| crystal | space group | functional | result |
|---|---|---|---|
| BaCr2Se4 | Pmmn | r2SCAN+rVV10 | energy above hull 0.0 meV/atom; cohesive energy 4.22 eV/atom; density 5.14 g/cm³ |
| InUCl4 | C2/c, No. 15 | r2SCAN+U | other spins edge below the valence band top 1.58 eV; other spins edge above the conduction band bottom 0.21 eV |